chalcopyrite MgSnAs2 in I-42d, no. 122
functional: r2SCAN+rVV10
percent expansion of the a axis for 1% volume expansion: 0.34
axial strain εc (%) at a volume strain of 1%: 0.33

GaS in R3m
functional: r2SCAN+rVV10
percent expansion of the a axis for 1% volume expansion: 0.13
axial strain εc (%) at a volume strain of 1%: 0.74

Ti6O in P-31c
functional: r²SCAN
percent expansion of the a axis for 1% volume expansion: 0.34
axial strain εc (%) at a volume strain of 1%: 0.31

ZrPd in Cmcm
functional: r²SCAN
percent expansion of the a axis for 1% volume expansion: 0.55
Δb/b (%) per 1% ΔV/V: 0.31
axial strain εc (%) at a volume strain of 1%: 0.14

ordered Sc0.25Al0.75N in Cm, no. 8
functional: r²SCAN
percent expansion of the a axis for 1% volume expansion: 0.40
Δb/b (%) per 1% ΔV/V: 0.29
axial strain εc (%) at a volume strain of 1%: 0.25

Bi2 O4 Zn1 in C2/m, no. 12
functional: r2SCAN+rVV10
percent expansion of the a axis for 1% volume expansion: 0.24
Δb/b (%) per 1% ΔV/V: 0.17
axial strain εc (%) at a volume strain of 1%: 0.55

Cl6 Cs1 W1 in C2/c, no. 15
functional: r2SCAN+U+rVV10
percent expansion of the a axis for 1% volume expansion: 0.27
Δb/b (%) per 1% ΔV/V: 0.41
axial strain εc (%) at a volume strain of 1%: 0.33

InAlP2 in P-4m2
functional: r²SCAN
percent expansion of the a axis for 1% volume expansion: 0.33
axial strain εc (%) at a volume strain of 1%: 0.34